Computed values

| Formula | Space group | Method | Remark | Total magnetic moment per formula unit [μB] |
|---|---|---|---|---|
| Pd₄SrNaSi₄ | Cmmm | DFT (r2SCAN) | - | 0.00 |
| Cs₃Ga₂As₃O₁₂ | Cm | DFT (r2SCAN) | - | 0.00 |
| PtMnHf₂ | P4/mmm | DFT (r2SCAN) | - | 2.05 |
| Ni₅Co | P6̄m2 | DFT (r2SCAN) | - | 5.35 |
| In₄Ru₂V₂Hf₃ | Pbam | DFT-PBE | - | 0.00 |
| GaCrFeO₄ | Imma | PBE+U | other calculations of this phase find no net moment | 1.00 |
| FeMn₃Ge₂ | Amm2 | DFT (r2SCAN) | - | 0.00 |
| MnMo3N2 | Imm2 | DFT (r2SCAN) | - | 2.87 |
| Ni₄Mo | R3̄m | AM05 | another spin order may be lower | 1.65 |
| TiNiLi₂S₄ | P2/m | DFT-PBEsol | - | 0.39 |
| PtY₂Se₄ | C2/m | r2SCAN+rVV10 | - | 0.00 |
| PdRhFe₂ | P4mm | DFT (r2SCAN) | the magnetic order is undecided | 7.4 |
| Ti₃YB₈ | P6/mmm | DFT (r2SCAN) | - | 0.00 |
| Cs5GeO3(NH)(NH2) | C2/m | DFT (r2SCAN) | - | 0.00 |
| ZnCdGe₂P₄ | I4̄ | DFT (r2SCAN) | - | 0.00 |
| Th₂SiP | R3̄m | DFT-PBEsol | - | 0.00 |
| GaBeCdCuTe₄ | I4̄ | r2SCAN+rVV10 | - | 0.00 |
| UMoO4F4 | P321 | r2SCAN+rVV10 | - | 0.00 |
| MoEuO₄F | P2₁/c | DFT (r2SCAN) | - | 6.00 |
| MnCe₃Li₃Se₈ | R3̄m | DFT (r2SCAN) | - | 6.0 |
| Ti₃O₅ | Cmc2₁ | r2SCAN+U | - | 0.00 |
| TiPb₁₅O₁₇ | Pmm2 | r2SCAN+rVV10 | - | 0.00 |
| Nb₂AgLiO₆ | Cc | r2SCAN+rVV10 | - | 0.00 |
| PbCaTe₂ | R3̄m | optB86b-vdW | - | 0.00 |